Calculated properties

| crystal | symmetry | method | mean atomic volume [A^3/atom] |
|---|---|---|---|
| Rb2AgCuF6 | No. 225 | r²SCAN | 15.2 |
| LiB12 | No. 166 | r²SCAN | 7.0 |